W₃Mo (Immm, no. 71) | DFT-r2SCAN | root mean square displacement (RMSD) of W along the crystallographic a axis at 298 K 0.046 Å | rms vibrational amplitude of W in the b direction at 298 K 0.046 Å | r.m.s. amplitude of thermal vibration of W along the c-axis at T = 298 K 0.047 Å | root mean square displacement (RMSD) of Mo along the crystallographic a axis at 298 K 0.047 Å | rms vibrational amplitude of Mo in the b direction at 298 K 0.048 Å | r.m.s. amplitude of thermal vibration of Mo along the c-axis at T = 298 K 0.048 Å
Ti₃VGe₂C₂ (P3m1, no. 156) | DFT-r2SCAN | ε_2 at 0.5 eV excluding the intraband (Drude) term 41 | ε_2 at 0.75 eV excluding the intraband (Drude) term 31 | ε_2 at 1 eV excluding the intraband (Drude) term 33 | ε_2 at 1.25 eV excluding the intraband (Drude) term 24 | ε_2 at 1.5 eV excluding the intraband (Drude) term 19 | ε_2 at 2 eV excluding the intraband (Drude) term 17
Na₄FeO₄ (P-1, no. 2) | r2SCAN+U | convex hull distance ΔE_hull 0.0 meV atom⁻¹ | density 2.96 g/cm^3
BaPt₅Sn₂ (Immm, no. 71) | DFT-r2SCAN | worst-axis resistivity scaling figure of merit ρ_0 × λ 21.2 ×10⁻¹⁶ Ω m²